| crystal | space group | case | method | remark | result |
|---|---|---|---|---|---|
| Zr5GaIn2 | I4/mcm | - | PET-OMat-S (machine-learned potential) | - | V/N 21.9 A^3/atom |
| AgAuTeSe3 | P21/m | holes | r2SCAN+SOC | The undoped crystal's own electrons and holes change the coefficient by 10 μV/K or more up to 10¹⁹ per cm³ at 300 K, up to 10²⁰ at 600 K and up to 10²⁰ at 900 K, and the second set's often at heavier doping and lower temperature too. Those values hang on the overlap, and on giving electrons and holes the same relaxation time. r2SCAN can close a real gap. HSE06 gives these bands a gap of 0.28 eV | thermoelectric power (TEP) at 300 K with doping of 1e+18 per cubic centimetre 21 uV/K; thermoelectric power (TEP) at 300 K with doping of 1e+19 per cubic centimetre 63 uV/K; thermoelectric power (TEP) at 300 K with doping of 1e+20 per cubic centimetre 78 uV/K; thermoelectric power (TEP) at 300 K with doping of 1e+21 per cubic centimetre 28 uV/K |
| (C6H6O2)(C10H2N4) | P-1 | - | r2SCAN+rVV10 | - | modulus of rigidity 4.2 GPa; E 11.5 GPa; Poisson's ratio ν 0.36; volumetric mass density 1.50 g/cm3; K 12.9 GPa; universal anisotropy index A^U 11 |
| ScZrN2 | R-3m | - | r²SCAN | - | number of electrons in occupied 3d states per Sc atom 1.5; centre of gravity of the occupied Sc 3d states with respect to the Fermi energy -4.01 eV; number of electrons in occupied 4d states per Zr atom 2.3; centre of gravity of the occupied Zr 4d states with respect to the Fermi energy -4.42 eV; number of electrons in occupied 2p states per N atom 4.2; centre of gravity of the occupied N 2p states with respect to the Fermi energy -4.71 eV |